[r2SCAN meta-GGA] Y3RuPd2 (P4/mmm, tetragonal): energy above hull = 11 meV/atom, cohesive energy = 5.22 eV/atom, states at Fermi level = 0.44 per eV per atom, unenhanced Sommerfeld coefficient = 6.18 mJ/(mol K²), density = 7.75 g/cm³
[r2SCAN meta-GGA] MnPt8 (Immm, orthorhombic): energy above hull = 24 meV/atom, cohesive energy = 5.63 eV/atom, states at Fermi level = 1.10 per eV per atom, unenhanced Sommerfeld coefficient = 23.40 mJ/(mol K²), density = 19.66 g/cm³, formation energy with spin-orbit coupling = -0.207 eV/atom
[PBEsol+DMFT] CuW3 (Immm), on the lattice of TiW3: electronic heat capacity coefficient γ = 6.860 mJ/(mol K²)
[r2SCAN meta-GGA] Ca5Au3 (P63/mcm): energy above hull = 28 meV/atom, cohesive energy = 3.27 eV/atom, states at Fermi level = 0.60 per eV per atom, unenhanced Sommerfeld coefficient = 11.36 mJ/(mol K²), density = 5.90 g/cm³, formation energy with spin-orbit coupling = -0.698 eV/atom
[DFT (PBEsol)] TaNbNi2 (P4/mmm, tetragonal): lowest optical phonon at the zone centre (negative if imaginary) = 115.5 cm⁻¹, mean linear thermal expansion coefficient at 300 K = 9.178 10⁻⁶/K, mean Grüneisen parameter at 300 K = 2.050, heat capacity at constant pressure at 300 K = 98.80 J/(mol K), entropy at 298.15 K = 137.40 J/(mol K)
[DFT (PBEsol)] MgZn3O4 (P-43m, cubic): mean linear thermal expansion coefficient at 300 K = 3.908 10⁻⁶/K, mean Grüneisen parameter at 300 K = 0.593, heat capacity at constant pressure at 300 K = 157.28 J/(mol K), entropy at 298.15 K = 165.20 J/(mol K)
[r2SCAN meta-GGA] NaZnPO4 (P21/c): isochoric heat capacity (50 K) = 25.9 J/(mol K), isochoric heat capacity (100 K) = 58.8 J/(mol K), isochoric heat capacity (200 K) = 98.7 J/(mol K), isochoric heat capacity (298 K) = 121.8 J/(mol K), isochoric heat capacity (600 K) = 154.0 J/(mol K), isochoric heat capacity (1000 K) = 165.9 J/(mol K)
[PBEsol+DMFT] Hf3Zr2VN6 (P3m1, trigonal), (0001)-plane biaxial strain: -1%: electronic heat capacity coefficient γ = 17.59 mJ/(mol K²)
[r²SCAN, harmonic, at constant volume] Pt7Al3O6 (P-3m1): harmonic heat capacity at 298 K by r2SCAN = 302 J/(mol K)
[r2SCAN meta-GGA] Y2Ir3PtSi4 (P-4m2, tetragonal): energy above hull = 51 meV/atom, cohesive energy = 6.53 eV/atom, states at Fermi level = 0.34 per eV per atom, unenhanced Sommerfeld coefficient = 7.9 mJ/(mol K²), density = 10.58 g/cm³, formation energy with spin-orbit coupling = -1.123 eV/atom
[r²SCAN, harmonic, at constant volume] SrGaTaO5 (C2/c, monoclinic): harmonic heat capacity at 298 K by r2SCAN = 153.6 J/(mol K)
[r²SCAN+rVV10] NdTe2Se (Cmcm, orthorhombic) (remark: 4f levels left out): energy above hull = 5 meV/atom, states at Fermi level = 0.16 per eV per atom, unenhanced Sommerfeld coefficient = 1.48 mJ/(mol K²), density = 6.84 g/cm³, formation energy with spin-orbit coupling = -1.328 eV/atom